First-principles data

With MACE-MPA-0 (machine-learned potential), we obtain for AuCs4HCl2 (No. 10) an atomic volume of 42.7 Å³ per atom.
With r2SCAN, we obtain for AgB3F12 (No. 161) an Ag atomic magnetic moment μ(Ag) of 0.90 μB.
With r2SCAN, we obtain for BaP3 (No. 12) an rms vibrational amplitude of barium along a single axis at T = 298 K of 0.108 angstrom and an rms vibrational amplitude of phosphorus along a single axis at T = 298 K of 0.102 angstrom.
With r2SCAN+rVV10, we obtain for C10H6N2O2 (P-1) a C45 of -2.5 GPa, a C46 of -1.6 GPa and a C56 of -0.3 GPa.
With r2SCAN, we obtain for GaPt3Ba2 (No. 25) a DOS(E_F) (with SOC) of 0.50 per eV per atom.
With r2SCAN, we obtain for Rh2SrB2 (No. 70) a resistivity at 300 K with current parallel to a of 26 uOhm cm, a 300 K resistivity in the b direction of 34 uOhm cm and a ρ (I ∥ c) at 300 K of 73 uOhm cm.
With r2SCAN, we obtain for BaBPO5 (No. 152) (at 300 K) a lattice heat conductivity of 2.4 W/(m·K), a lattice thermal conductivity κ_pure of isotopically pure material of 2.4 W/(m·K), a lattice thermal conductivity of a polycrystal with 100 nm grains of 2.0 W/(m·K), a lattice component of thermal diffusivity of 1.2 mm²/s, a C_V per unit volume of 1.99 MJ/(m³ K) and a C_v-weighted anharmonic phonon linewidth as % of frequency of 2.5.
Calculations on AlHg2CuTe4 (No. 31) with r2SCAN+rVV10 yield a Cu-projected ⟨ω_ph⟩ of 121 cm⁻¹, a Hg-projected ⟨ω_ph⟩ of 60 cm⁻¹, an Al-projected ⟨ω_ph⟩ of 275 cm⁻¹ and a Te-projected ⟨ω_ph⟩ of 112 cm⁻¹.
Calculations on SnV2 (No. 139) with PBEsol yield a basal-plane ρ_e-ph at 300 K of 20.66 uOhm cm, a 300 K lattice-scattering resistivity along c of 25.13 uOhm cm, a λ_ep of 0.324 and an average distance an electron travels between collisions at 300 K of 6.533 nm.
With r2SCAN, we obtain for Ce3InC (Pm-3m) an interband imaginary permittivity ε″ at 3 eV of 11 and an interband imaginary permittivity ε″ at 5 eV of 9.6.
With r2SCAN, we obtain for AgPaSbN (No. 129) a shortest Pa–N distance of 2.31 angstrom, a nearest-neighbour Ag–Ag distance of 2.84 angstrom and a shortest Ag–Sb distance of 2.87 angstrom.
With r2SCAN+rVV10, we obtain for RhTa13O34 (P-1) a magnetic moment of 0.00 μ_B/atom.
With r2SCAN, we obtain for GaZn2PtBa (No. 107) a near-Fermi-level density of states (DOS, window half-width ≈ 0.2 eV) of 0.454 states/eV per atom, an intraband plasma frequency ω_p (isotropic average) of 4.137 eV, an intraband plasma energy for polarisation parallel to the basal plane of 4.184 eV, a c-axis Drude plasma frequency of 4.040 eV, a ρ_0λ averaged over transport directions of 19.15 10⁻¹⁶ Ω m² and a product of resistivity and electron mean free path in the ab plane of 18.43 10⁻¹⁶ Ω m².
Calculations on BaB2S3O13 (Pnma) (at 300 K) with r2SCAN yield a median velocity of the phonons responsible for heat conduction of 2.0 km/s.
With r2SCAN, we obtain for UCr2Tl2S6 (No. 12) an atomic volume of 24.1 Å³ per atom.
With r2SCAN with HSE06 band edges, we obtain for Nb_W in WYN3 (No. 11) (in equilibrium with the phases into which the crystal would decompose) (remark: further charges may be stable) an energy of formation for net charge 0 with the electron chemical potential at the VBM of 2.06 eV and an energy of formation for net charge -1 with the electron chemical potential at the VBM of 2.61 eV.
With r2SCAN, we obtain for the O_i–B_C center in 4H-SiC a binding energy of the complex (isolated defects minus complex) for B_C (q = +1) + O_i (q = +1) → (B_C–O_i) (q = +2) of 2.97 eV, a binding energy of the complex (isolated defects minus complex) for B_C (q = 0) + O_i (q = +1) → (B_C–O_i) (q = +1) of 3.06 eV and a binding energy of the complex (isolated defects minus complex) for B_C (q = -1) + O_i (q = 0) → (B_C–O_i) (q = -1) of 0.62 eV.
With r2SCAN, we obtain for NaSeF5 (Pnma) an electron effective mass m_e* along the b direction of 6.7 m₀, an effective mass of electrons along the crystallographic c axis of 8.7 m₀ and an electron effective mass along a of 8.8 m₀.
Calculations on CsBe2UF8 (R32) with r2SCAN+U yield an enthalpy of formation of -3.58 eV/atom.
With r2SCAN, we obtain for Zn6RuMg (No. 12) a real part of the dielectric constant at a wavelength of 633 nm of 10 and an imaginary part of the dielectric function at 633 nm of 29.
With SevenNet-l3i5 (machine-learned potential), we obtain for Be5STe4 (R3m) (+2% biaxial strain in the (10-10) plane, other dimensions held) a frequency of the lowest Γ-point optical mode (negative values denote imaginary frequencies) of 39.30 cm⁻¹.
With r2SCAN, we obtain for Ti6CuC4 (Cmcm) an interband imaginary permittivity ε″ at 0.5 eV of 57, an interband imaginary permittivity ε″ at 0.75 eV of 44, an interband imaginary permittivity ε″ at 1 eV of 35, an interband imaginary permittivity ε″ at 1.25 eV of 23, an interband imaginary permittivity ε″ at 1.5 eV of 17 and an interband imaginary permittivity ε″ at 2 eV of 15.
Calculations on WKCs2F6 (No. 166) with r2SCAN+U yield a distance to the convex hull of 22 meV atom⁻¹ and a ρ of 4.82 g/cm³.
With HSE06, we obtain for an Al3ScN4(11-1) slab (No. 8) (ScAlN2-terminated, with Al2N2 beneath, from the bulk band edges) a VBM depth below vacuum of 4.80 eV.